{"formula": "LiMnO4", "sg": "Cmcm", "xc": "r²SCAN", "total magnetic moment [μB/formula unit]": 0.00}
{"formula": "tetragonal Co6PtNi", "sg": "No. 123", "xc": "LDA", "remark": "another spin order may be lower", "total magnetic moment [μB/formula unit]": 10.76}
{"formula": "hexagonal MgTa2N3", "sg": "No. 193", "xc": "r²SCAN", "total magnetic moment [μB/formula unit]": 0.00}
{"formula": "trigonal palladium disulfide", "sg": "No. 164", "xc": "vdW-DF-cx", "total magnetic moment [μB/formula unit]": 0.00}
{"formula": "triclinic La2CoRuO8", "sg": "No. 2", "xc": "r2SCAN+U", "total magnetic moment [μB/formula unit]": 0.00}
{"formula": "Zn3(BO3)2", "sg": "Pnnm", "xc": "r²SCAN", "total magnetic moment [μB/formula unit]": 0.00}
{"formula": "Fe3Al2Si3O12", "sg": "Ia-3d", "xc": "r2SCAN+D3", "remark": "D3 may have made this false", "total magnetic moment [μB/formula unit]": 4.0}
{"formula": "tetragonal AcOs2P2", "sg": "No. 139", "xc": "GGA-PBE", "total magnetic moment [μB/formula unit]": 0.00}
{"formula": "orthorhombic La3Ti2N5I2", "sg": "No. 65", "xc": "r2SCANh", "total magnetic moment [μB/formula unit]": 0.00}
{"formula": "monoclinic K2UNpS6", "sg": "No. 14", "xc": "r2SCAN+rVV10", "total magnetic moment [μB/formula unit]": 3.0}
{"formula": "tetragonal DyNiSb2", "sg": "No. 129", "xc": "HISS", "remark": "other calculations of this phase find no net moment", "total magnetic moment [μB/formula unit]": 5.06}
{"formula": "tetragonal BaPbMnO4", "sg": "No. 107", "xc": "HLE16", "total magnetic moment [μB/formula unit]": 0.00}